{"formula": "SrCaRhP", "sg": "#38", "xc": "r²SCAN", "Sr 4d projected DOS at the Fermi level (states/eV per Sr atom)": 0.13, "Ca 3d projected DOS at the Fermi level (states/eV per Ca atom)": 0.092, "Rh 4d projected DOS at the Fermi level (states/eV per Rh atom)": 0.22, "P 3p projected DOS at the Fermi level (states/eV per P atom)": 0.14}
{"formula": "Ca2YTe3", "sg": "Immm", "xc": "r2SCAN+rVV10", "Ca 3d projected DOS at the Fermi level (states/eV per Ca atom)": 0.30, "Y 4d projected DOS at the Fermi level (states/eV per Y atom)": 1.17, "Te 5s projected DOS at the Fermi level (states/eV per Te atom)": 0.002, "Te 5p projected DOS at the Fermi level (states/eV per Te atom)": 0.051}
{"formula": "Sc4AgAl3", "sg": "#139", "xc": "r²SCAN", "Sc 3d projected DOS at the Fermi level (states/eV per Sc atom)": 0.90, "Ag 4d projected DOS at the Fermi level (states/eV per Ag atom)": 0.13, "Al 3p projected DOS at the Fermi level (states/eV per Al atom)": 0.20}
{"formula": "Mg23Ga6", "sg": "#225", "xc": "r²SCAN", "Ga 4s projected DOS at the Fermi level (states/eV per Ga atom)": 0.054, "Ga 4p projected DOS at the Fermi level (states/eV per Ga atom)": 0.48}
{"formula": "Zr3S4", "sg": "#65", "xc": "r²SCAN", "Zr 4d projected DOS at the Fermi level (states/eV per Zr atom)": 0.92, "S 3p projected DOS at the Fermi level (states/eV per S atom)": 0.096}
{"formula": "Ba3LaS4", "sg": "#65", "xc": "r2SCAN+rVV10", "Ba 5d projected DOS at the Fermi level (states/eV per Ba atom)": 0.38, "La 5d projected DOS at the Fermi level (states/eV per La atom)": 0.66, "La 4f projected DOS at the Fermi level (states/eV per La atom)": 0.094, "S 3p projected DOS at the Fermi level (states/eV per S atom)": 0.027}
{"formula": "PrCd11", "sg": "Pm-3m", "xc": "r²SCAN", "Pr 5d projected DOS at the Fermi level (states/eV per Pr atom)": 0.86, "Cd 4d projected DOS at the Fermi level (states/eV per Cd atom)": 0.004}
{"formula": "Sr2PdGa2", "sg": "#12", "xc": "r²SCAN", "Sr 4d projected DOS at the Fermi level (states/eV per Sr atom)": 0.47, "Pd 4d projected DOS at the Fermi level (states/eV per Pd atom)": 0.21, "Ga 4s projected DOS at the Fermi level (states/eV per Ga atom)": 0.034, "Ga 4p projected DOS at the Fermi level (states/eV per Ga atom)": 0.80}